Simulation summary

[r2SCAN shifted to the HSE06 gap] CaPdIrO6 in P-31c: theoretical onset above band gap = 0.10 eV, onset of direct absorption at 10 per μm = 2.16 eV, direct absorption at 589 nm = 8.9 per μm, efficiency of an ideal solar cell 0.5 μm thick by direct absorption = 21.1 %
[r2SCAN+rVV10 shifted to the HSE06 gap] C16H8F2N2O2 in P21/c: theoretical onset above band gap = 0.10 eV, onset of direct absorption at 10 per μm = 1.56 eV, efficiency of an ideal solar cell 0.5 μm thick by direct absorption = 23.4 %
[r2SCAN+U shifted to the HSE06 gap] MgFe3Cr8O16 in P-4m2: theoretical onset above band gap = 0.08 eV, onset of direct absorption at 10 per μm = 4.37 eV, direct absorption at 589 nm = 0.00 per μm, efficiency of an ideal solar cell 0.5 μm thick by direct absorption = 6.7 %
[r2SCAN shifted to the HSE06 gap] U2PdS4 in Fdd2: theoretical onset above band gap = 0.08 eV, onset of direct absorption at 10 per μm = 1.20 eV, direct absorption at 589 nm = 22 per μm, efficiency of an ideal solar cell 0.5 μm thick by direct absorption = 30.0 %
[r2SCAN+rVV10 shifted to the HSE06 gap] ErDyGeCl2 in P3m1 (remark: 4f levels left out): theoretical onset above band gap = 0.55 eV, onset of direct absorption at 10 per μm = 0.97 eV, direct absorption at 589 nm = 38 per μm, efficiency of an ideal solar cell 0.5 μm thick by direct absorption = 5.7 %
[r2SCAN shifted to the HSE06 gap] ReCuF6 in Cc: theoretical onset above band gap = 0.04 eV, onset of direct absorption at 10 per μm = 2.23 eV, direct absorption at 589 nm = 0.00 per μm, efficiency of an ideal solar cell 0.5 μm thick by direct absorption = 17.8 %
[r2SCAN+rVV10 shifted to the HSE06 gap] ZrCaNa2Se4 in P2/m: theoretical onset above band gap = 0.21 eV, onset of direct absorption at 10 per μm = 2.82 eV, direct absorption at 589 nm = 2.8 per μm, efficiency of an ideal solar cell 0.5 μm thick by direct absorption = 24.5 %
[r2SCAN shifted to the HSE06 gap] In3AuAg3O8 in P-1: theoretical onset above band gap = 0.19 eV, onset of direct absorption at 10 per μm = 1.63 eV, direct absorption at 589 nm = 1.6 per μm, efficiency of an ideal solar cell 0.5 μm thick by direct absorption = 26.6 %